| formula | method | Si 2p core-level shift of the right atom [eV] |
|---|---|---|
| +1%-strained surface with H₃CO–Si(NH)–Si–CH₃ dimers | VASP (PBE, half hole) | 0.11 |